First-principles data

VBr3 (#12) by r²SCAN+D3(BJ) -> unit-cell volume (Z = 4) 433.1 Å³
LuNi4As2 (P42/mnm) by r²SCAN -> volume of the conventional unit cell (Z = 2) 189.4 Å³
PdZnLa4N4 (#65) by PBEsol -> volume of the conventional unit cell (Z = 2) 348.7 Å³
AlNi2Sc (#194) by r²SCAN -> unit cell volume (Z = 2) 115.0 Å³, volume per atom 14.37 Å³
YSbO4 (#2) by r²SCAN -> unit cell volume 300.0 Å³, number of formula units Z 4
Mo2NbCN2 (#156) by PBEsol -> unit cell volume 61.98 Å³, number of formula units Z 1
GaCuRbN2 (#115) by PBE -> volume of the conventional unit cell 89.65 Å³, number of formula units Z 1
ilmenite-type MnSnO3 (R-3) by r²SCAN+U -> volume of the unit cell (hexagonal axes, Z = 6) 363.0 Å³, volume per atom 12.10 Å³
InCu6Ge (#123) by r²SCAN -> unit-cell volume (Z = 1) 104.6 Å³
NbTaN2 (#174) by PBEsol -> unit cell volume 135.0 Å³, number of formula units Z 3
BiCuS2 (#166) by PBEsol -> volume of the unit cell (hexagonal axes) 320.1 Å³, number of formula units Z 3
In2Ag (#164) by PBE -> unit cell volume 70.17 Å³, number of atoms in the cell 3
hexagonal DyO3H3 (#176) by r²SCAN+rVV10 -> cell volume V 117.9 Å³, number of formula units Z 2
Ni3CoFe12 (#221) by LDA -> unit cell volume (Z = 1) 169.7 Å³
SnCd3Hg3TlAs3Se12 (#146) by r²SCAN+rVV10 -> unit cell volume (hexagonal axes) 2000 Å³, number of formula units Z 3, volume per atom 28.98 Å³
Ni2GeP (#62) by r²SCAN -> unit cell volume 207.8 Å³, number of atoms in the cell 16
BiRuMg (#139) by r²SCAN -> conventional cell volume 248.0 Å³, number of formula units Z 4
GaIn4Sb5 (#44) by PBEsol+D3(BJ) -> cell volume V 655.2 Å³, number of formula units Z 2
B20 NiSi (#198) by PBE -> conventional cell volume (8 atoms) 92.25 Å³, volume per atom 11.53 Å³
cubic SrTiO3 (Pm-3m) by CHGNet 0.3.0 (machine-learned potential) -> volume of the conventional unit cell (Z = 1) 61.35 Å³
Pb4SnSe5 (#119) by PET-OMAD-S (machine-learned potential) -> volume of the unit cell 636.3 Å³, number of formula units Z 2
Cu2BaSiSe4 (#40) by PBE -> volume of the unit cell (Z = 4) 807.0 Å³, volume per atom 25.22 Å³
PdTi2Sb3 (#115) by r²SCAN-L -> unit cell volume 122.9 Å³, number of formula units Z 1
CrV4Ti (#216) by PET-OMat-S (machine-learned potential) -> volume of the conventional unit cell 336.2 Å³, number of formula units Z 4